K3AgO2 (space group Pnnm); r²SCAN; unit cell volume 266.2 Å³; number of atoms in the cell 12